First-principles data

## monoclinic SiO2 (Cc)
non-SCC DFTB (tight binding) results
volume of the unit cell (24 atoms): 343.3 Å³